[r2SCAN] LaMn2Ir2As12 in C2/m: magnetic moment per atom = 0.06 μB per atom